DFT results

When PbCdO3 (R-3) is calculated with r2SCAN, the E_above_hull is 0.0 meV per atom, the cohesive energy per atom is 3.61 eV/atom, the crystal density is 8.72 g/cm3 and the SOC-corrected formation energy is -1.073 eV/atom.
We ran r2SCAN shifted to the HSE06 gap on Li2CuHgCl6 (P1) and found that its refractive index at 589 nm for light polarized at 50° to b is 1.82, its principal refractive index at 589 nm (57° from a) is 1.94 and its n(589 nm) at 39° from c is 2.02.
When Cs₃Be₂PaO₆ (P-3m1) is calculated with r2SCAN, the 11 component of the elastic stiffness tensor in Voigt notation is 149 GPa, the 12 component of the elastic stiffness tensor in Voigt notation is 43.1 GPa, the 13 component of the elastic stiffness tensor in Voigt notation is 19.1 GPa, the 33 component of the elastic stiffness tensor in Voigt notation is 55.8 GPa, the 44 component of the elastic stiffness tensor in Voigt notation is 9.3 GPa and the 14 component of the elastic stiffness tensor in Voigt notation is -1.4 GPa.
When the (110) surface of Cu2MgSiTe4 (I-42m) (ending in half a plane of Cu over Te, from the bulk band edges) is calculated with r2SCAN+rVV10, the surface electron affinity χ is 4.22 eV.
We ran r2SCAN+rVV10 on neutral V_Ac in a sheet of AcPtI (cell size N_atoms = 24) (remark: doubtful) and found that its E_vac − EF is 4.83 eV.
We ran r2SCAN+U on PaPuV₂O₈ (P1) and found that its E_above_hull is 39 meV per atom and its crystal density is 8.27 g/cm3.
We ran r2SCAN+rVV10 on CaF (P4/nmm) and found that its free-carrier plasma frequency is 3.63 eV, its √⟨v_F²⟩ is 6.38 ×10⁵ m/s, its product of electrical resistivity ρ and carrier mean free path λ is 24.2 ×10⁻¹⁶ Ω m², its lowest free-carrier plasma energy is 0.72 eV, its maximum plasma frequency is 4.41 eV and its ρλ product along the best axis is 16.3 ×10⁻¹⁶ Ω m².
When Li3Y(BO3)2 (P21/c) is calculated with r2SCAN, the root-mean-square displacement of boron atoms along a at 298 K is 0.074 Å, the RMS atomic displacement (B, b axis, 298 K) is 0.081 Å, the rms vibrational amplitude of boron in the c direction at 298 K is 0.076 Å, the root-mean-square displacement of oxygen atoms along a at 298 K is 0.083 Å, the RMS atomic displacement (O, b axis, 298 K) is 0.097 Å and the rms vibrational amplitude of oxygen in the c direction at 298 K is 0.085 Å.
We ran r2SCAN on HfFe₅ (F-43m) and found that its magnetization is 1.71 T and its spin polarization ratio at the Fermi level is -34 %.
When CrMn₂ (Fd-3m) is calculated with MS2, the mean atomic volume is 10.8 Å3/atom.
We ran PBEsol on BaCuGa3 (I4mm) (on the lattice of BaCuSn3) and found that its ρλ product along [001] is 20.07 10⁻¹⁶ Ω m².
When Mg₃Pd₄Sn₂ (P-3m1) is calculated with r2SCAN, the absorption cross section per particle volume (C_abs/V) for a small sphere immersed in water, 400 to 700 nm is 27 μm²/μm³ and the absorption cross section per particle volume (C_abs/V) for a small sphere immersed in water, 700 to 1350 nm is 4.0 μm²/μm³.
We ran AMSET without the carriers' screening of phonons (r2SCAN's bands fitted to HSE06's, with spin-orbit coupling) on TlCuO (I-4m2) (temperature: 600, bands: hse06, carriers: electrons, doping: 19) and found that its S (AMSET, ne = 10¹⁹ cm⁻³, T = 600 K) is -369 uV/K, its AMSET-calculated power factor (PF) at 600 K, maximised over electron concentration is 6.9 μW/(cm K²), its AMSET power factor at 600 K and optimal electron doping along the most favourable axis is 17.3 μW/(cm K²), its thermoelectric power factor (PF) anisotropy ratio, best/worst axis, with electron doping optimised for the best axis (AMSET, T = 600 K) is 6.5 and its peak n-type ZT at 600 K with an assumed lattice thermal conductivity is 0.30.
We ran LDA on Be12V (I4/mmm) and found that its magnetic moment is 0.02 μB/atom.
We ran r2SCAN+SOC on p-type carriers in Na₂S·5H₂O (Cmcm) (remark: The holes are so heavy that they may hop rather than move in bands, which the calculation assumes) and found that its thermoelectric power at 900 K and a carrier density of 1e+18 cm⁻³ is 850 uV/K, its thermoelectric power at 900 K and a carrier density of 1e+19 cm⁻³ is 651 uV/K, its thermoelectric power at 900 K and a carrier density of 1e+20 cm⁻³ is 452 uV/K and its thermoelectric power at 900 K and a carrier density of 1e+21 cm⁻³ is 253 uV/K.
When the NaAl₂₂As₁₃Te₁₄ (110) surface (F-43m) is calculated with r2SCAN (remark: may be polar), the surface energy γ is 0.55 J/m².
We ran r2SCAN+rVV10 on an Ag(001)/AlPO₄(10−12) stack and found that its vertical distance across the interface is 2.22 Å.
When CsNaAgAs (P2₁/m) is calculated with r2SCAN+rVV10, the me* (DOS) is 0.44 mₑ, the effective density of states in the conduction band at 300 K is 7.3e+18 cm^-3, the CB1–CB2 separation is 0.09 eV, the effective mass of holes is 2.0 mₑ, the density of states effective mass of holes is 2.9 mₑ and the Nv at 300 K is 1.2e+20 cm^-3.
We ran dielectric-dependent PBE0 on the a-Nd₂O₃/InP insulator-semiconductor interface (remark: a learned potential made the glass; this method failed its lab check; 4f levels left out) and found that its calculated band-gap energy of the gate insulator is 4.952 eV.
When CaRhZnGe₂ (I-4m2) is calculated with r2SCAN, the imaginary dielectric function ε2 (interband only) at 3 eV is 14 and the imaginary dielectric function ε2 (interband only) at 5 eV is 7.6.
We ran PBEsol on Cs₂Ta₂TeSSe₄ (P1) and found that its formation energy from the elements is -0.96 eV/atom.
We ran optB88-vdW on C₃H₆N₆O₅ (P2₁/c) (3 GPa) (remark: doubtful) and found that its reciprocal of the direction-averaged inverse hole effective mass is 6.666 mₑ.
We ran r2SCAN with hybrid band edges on the a-Zn₀.₈Ti₀.₂O₁.₂/GaN insulator-semiconductor interface (remark: a learned potential made the glass) and found that its barrier height for holes going from GaN to Zn₀.₈Ti₀.₂O₁.₂ is 0.605 eV.
When La3Mn2N5 (Immm) is calculated with r2SCAN with spin-orbit coupling in second variation, the orbital magnetic moment of the most magnetic atom (r2SCAN) is -0.009 μ_B.